DFT results

DFT (r2SCAN) predicts that GaTi9Zn2 (P4/mmm) has an energy above hull of 14 meV/atom, a cohesive energy of 4.19 eV/atom, a states at Fermi level of 0.86 per eV per atom, an unenhanced Sommerfeld coefficient of 24.4 mJ/(mol K²) and a density of 5.41 g/cm³.